Computed values

According to a dielectric-dependent hybrid+SOC, the β-Ga2O3/β-AlGa0.5In0.5O3 heterojunction, strained to β-Al1.25In0.25Ga0.5O3 (001) has a conduction-band offset (β-AlGa0.5In0.5O3 minus β-Ga2O3) of 0.119 eV, a calculated energy gap of β-Ga2O3 of 5.149 eV and a calculated energy gap of β-AlGa0.5In0.5O3 of 5.143 eV.
According to a dielectric-dependent hybrid+SOC, LaScO3/La0.5Bi0.5LuO3 on La0.5Bi0.5LuO3(001) (remark: this method failed a lab check: barrier for electrons) has a conduction-band offset (La0.5Bi0.5LuO3 minus LaScO3) of -1.305 eV.
At the a dielectric-dependent hybrid+SOC level, the lanthanum scandate/Pb0.5Ba0.5SnO3 heterojunction, strained to Pb0.5Ba0.5SnO3 (001) (remark: this method failed a lab check: barrier for electrons) shows a conduction-band offset (Pb0.5Ba0.5SnO3 minus LaScO3) of -3.07 eV.
At the HSE06+SOC level, the InSb0.125P0.875/InP0.5625As0.4375 heterojunction, strained to InSb0.125P0.875 (001) shows a conduction-band offset (InP0.5625As0.4375 minus InSb0.125P0.875) of -0.101 eV, a valence-band offset (InSb0.125P0.875 minus InP0.5625As0.4375) of 0.065 eV, a calculated energy gap of InSb0.125P0.875 of 0.915 eV and a calculated energy gap of InP0.5625As0.4375 of 0.879 eV.
According to HSE06+SOC, the Cd0.4375Hg0.5625S/Cd0.8125Hg0.1875S heterojunction, strained to InP (001) has a conduction-band offset (Cd0.8125Hg0.1875S minus Cd0.4375Hg0.5625S) of 0.427 eV, a valence-band offset (Cd0.4375Hg0.5625S minus Cd0.8125Hg0.1875S) of 0.256 eV, a calculated energy gap of Cd0.4375Hg0.5625S of 1.044 eV and a calculated energy gap of Cd0.8125Hg0.1875S of 1.727 eV.
At the HSE06+SOC level, the In0.1875Al0.0625Ga0.75N/aluminum nitride heterojunction, strained to Al0.3125Ga0.6875N (10−10) shows a conduction-band offset (AlN minus In0.1875Al0.0625Ga0.75N) of 1.60 eV, a calculated energy gap of In0.1875Al0.0625Ga0.75N of 2.76 eV and a calculated energy gap of AlN of 5.32 eV.
According to HSE06+SOC, the Hg0.3125Cd0.0625Mg0.625S/cadmium selenide heterojunction, strained to InP (001) has a conduction-band offset (CdSe minus Hg0.3125Cd0.0625Mg0.625S) of -0.402 eV, a valence-band offset (Hg0.3125Cd0.0625Mg0.625S minus CdSe) of -0.723 eV, a calculated energy gap of Hg0.3125Cd0.0625Mg0.625S of 2.430 eV and a calculated energy gap of CdSe of 1.304 eV.
At the HSE06+SOC level, the Ga0.625Al0.375As/AlP0.25As0.75 heterojunction, strained to Ga0.625Al0.375As (001) shows a conduction-band offset (AlP0.25As0.75 minus Ga0.625Al0.375As) of -0.319 eV, a valence-band offset (Ga0.625Al0.375As minus AlP0.25As0.75) of 0.445 eV, a calculated energy gap of Ga0.625Al0.375As of 1.807 eV and a calculated energy gap of AlP0.25As0.75 of 1.933 eV.
According to HSE06+SOC, Al0.625Ga0.375N/AlN on GaN(0001) has a conduction-band offset (AlN minus Al0.625Ga0.375N) of 0.618 eV, a calculated energy gap of Al0.625Ga0.375N of 4.310 eV and a calculated energy gap of AlN of 5.080 eV.
According to a dielectric-dependent hybrid+SOC, La0.5Bi0.5AlO3/LaAl0.75Sc0.25O3 on BiAl0.25Ga0.75O3(001) (remark: this method failed a lab check: barrier for electrons) has a conduction-band offset (LaAl0.75Sc0.25O3 minus La0.5Bi0.5AlO3) of 1.199 eV.
According to HSE06+SOC, the GaP0.1875As0.8125/Al0.75In0.25As heterojunction, strained to GaAs (001) has a conduction-band offset (Al0.75In0.25As minus GaP0.1875As0.8125) of 0.0798 eV, a valence-band offset (GaP0.1875As0.8125 minus Al0.75In0.25As) of 0.252 eV, a calculated energy gap of GaP0.1875As0.8125 of 1.46 eV and a calculated energy gap of Al0.75In0.25As of 1.79 eV.
According to HSE06+SOC, the Mg0.5625Zn0.4375Se/CdSe0.1875S0.8125 heterojunction, strained to InP (110) has a conduction-band offset (CdSe0.1875S0.8125 minus Mg0.5625Zn0.4375Se) of -0.830 eV, a valence-band offset (Mg0.5625Zn0.4375Se minus CdSe0.1875S0.8125) of -0.043 eV, a calculated energy gap of Mg0.5625Zn0.4375Se of 2.787 eV and a calculated energy gap of CdSe0.1875S0.8125 of 1.914 eV.